First-principles data

## ordered Sr0.5Ca0.5PdAs [#164]
r²SCAN results
ε2^inter(3 eV): 7.0
ε2^inter(5 eV): 6.0

## Mg4PtSn [C2/c]
r²SCAN results
ε2^inter(3 eV): 12
ε2^inter(5 eV): 3.3

## BaMgPt2In [I-4m2]
r²SCAN results
ε2^inter(0.5 eV): 41
ε2^inter(0.75 eV): 43
ε2^inter(1 eV): 28
ε2^inter(1.25 eV): 26
ε2^inter(1.5 eV): 16
ε2^inter(2 eV): 10

## Ga3AuBa2Ge4 [#115]
r²SCAN results
ε2^inter(0.5 eV): 45
ε2^inter(0.75 eV): 32
ε2^inter(1 eV): 18
ε2^inter(1.25 eV): 17
ε2^inter(1.5 eV): 22
ε2^inter(2 eV): 23

## ordered NiIn0.5Ga0.5 [#123]
r²SCAN results
ε2^inter(3 eV): 8.7
ε2^inter(5 eV): 16

## RhNi2Cr [#123]
r²SCAN results
ε2^inter(3 eV): 18
ε2^inter(5 eV): 5.6

## Ba2PdCuP2 [P-6m2]
r²SCAN results
ε2^inter(3 eV): 7.1
ε2^inter(5 eV): 7.3

## GaCa2SbP [#11]
r2SCAN+rVV10 results
ε2^inter(0.5 eV): 2.8
ε2^inter(0.75 eV): 2.5
ε2^inter(1 eV): 2.3
ε2^inter(1.25 eV): 5.2
ε2^inter(1.5 eV): 6.4
ε2^inter(2 eV): 9.0

## Nb3Ge2 [#127]
r²SCAN results
ε2^inter(0.5 eV): 76
ε2^inter(0.75 eV): 46
ε2^inter(1 eV): 42
ε2^inter(1.25 eV): 34
ε2^inter(1.5 eV): 28
ε2^inter(2 eV): 20

## Mg2RhIr [Fm-3m]
r²SCAN results
ε2^inter(3 eV): 8.5
ε2^inter(5 eV): 5.4

## TaHf5N6 [#12]
r²SCAN results
ε2^inter(3 eV): 1.9
ε2^inter(5 eV): 1.9

## antifluorite diberyllium boride
r²SCAN results
ε2^inter(3 eV): 0.10
ε2^inter(5 eV): 0.07

## Pt2Rh2Ca3Ge4 [#71]
r²SCAN results
ε2^inter(0.5 eV): 64
ε2^inter(0.75 eV): 37
ε2^inter(1 eV): 27
ε2^inter(1.25 eV): 28
ε2^inter(1.5 eV): 24
ε2^inter(2 eV): 15

## Ti4Mn3Au [P4/mmm]
r²SCAN results
ε2^inter(0.5 eV): 55
ε2^inter(0.75 eV): 38
ε2^inter(1 eV): 34
ε2^inter(1.25 eV): 34
ε2^inter(1.5 eV): 29
ε2^inter(2 eV): 23

## AlPt6La2Si [#59]
r²SCAN results
ε2^inter(3 eV): 11
ε2^inter(5 eV): 7.4

## Pt3SrSi2 [#194]
r²SCAN results
ε2^inter(0.5 eV): 41
ε2^inter(0.75 eV): 38
ε2^inter(1 eV): 18
ε2^inter(1.25 eV): 14
ε2^inter(1.5 eV): 13
ε2^inter(2 eV): 8.5

## Zr2HfC3 [#164]
r²SCAN results
ε2^inter(0.5 eV): 30
ε2^inter(0.75 eV): 32
ε2^inter(1 eV): 25
ε2^inter(1.25 eV): 20
ε2^inter(1.5 eV): 17
ε2^inter(2 eV): 15

## Rh5Al [Cmmm]
r²SCAN results
ε2^inter(3 eV): 15
ε2^inter(5 eV): 5.5

## ZnCoMn [#156]
r²SCAN results
ε2^inter(0.5 eV): 17
ε2^inter(0.75 eV): 23
ε2^inter(1 eV): 31
ε2^inter(1.25 eV): 16
ε2^inter(1.5 eV): 15
ε2^inter(2 eV): 17

## Nd2Zn5Sn [Cmcm]
r²SCAN results
ε2^inter(3 eV): 17
ε2^inter(5 eV): 7.8

## Au [R-3m]
r²SCAN results
ε2^inter(3 eV): 7.3
ε2^inter(5 eV): 4.4

## Al3CoZr2 [#194]
r²SCAN results
ε2^inter(3 eV): 15
ε2^inter(5 eV): 9.3

## Ni8RhS8 [Fm-3m]
r²SCAN results
ε2^inter(3 eV): 8.5
ε2^inter(5 eV): 4.5

## CuPt4Y2Si3 [#115]
r²SCAN results
ε2^inter(3 eV): 9.4
ε2^inter(5 eV): 8.0

## Pt3IrY2Ge4 [#115]
r²SCAN results
ε2^inter(0.5 eV): 33
ε2^inter(0.75 eV): 23
ε2^inter(1 eV): 21
ε2^inter(1.25 eV): 23
ε2^inter(1.5 eV): 21
ε2^inter(2 eV): 16

## Al2RuCo [#123]
r²SCAN results
ε2^inter(0.5 eV): 57
ε2^inter(0.75 eV): 39
ε2^inter(1 eV): 26
ε2^inter(1.25 eV): 17
ε2^inter(1.5 eV): 12
ε2^inter(2 eV): 16

## Sn4Sr3 [#71]
r²SCAN results
ε2^inter(3 eV): 13
ε2^inter(5 eV): 5.3

## Al2GaIrSc3Ge2 [#38]
r²SCAN results
ε2^inter(3 eV): 19
ε2^inter(5 eV): 9.9

## Rh2La3Ge4 [#12]
r²SCAN results
ε2^inter(3 eV): 12
ε2^inter(5 eV): 9.3

## WAlSi [P3212]
r²SCAN results
ε2^inter(3 eV): 14
ε2^inter(5 eV): 22

## CrMn2O6 [#162]
r2SCAN+U results
ε2^inter(3 eV): 4.4
ε2^inter(5 eV): 10

## Pt8Sr3Ge [#160]
r²SCAN results
ε2^inter(0.5 eV): 73
ε2^inter(0.75 eV): 36
ε2^inter(1 eV): 28
ε2^inter(1.25 eV): 22
ε2^inter(1.5 eV): 20
ε2^inter(2 eV): 22